{"compound": "MgCd5O6", "space_group": "Cm, No. 8", "method": "SevenNet-0 (machine-learned potential)", "unit cell volume [Å³]": 388.1, "number of formula units Z": 2}
{"compound": "AlRu", "space_group": "P4/mmm, No. 123", "method": "LDA", "unit cell volume (2 atoms) [Å³]": 25.88, "volume per atom [Å³]": 12.94}
{"compound": "Cs2AsCl5", "space_group": "I4mm, No. 107", "method": "PBEsol", "unit cell volume [Å³]": 538.8, "number of formula units Z": 2}
{"compound": "Ni3IrO8", "space_group": "P2/m, No. 10", "method": "r2SCAN", "unit cell volume [Å³]": 111.7, "number of formula units Z": 1}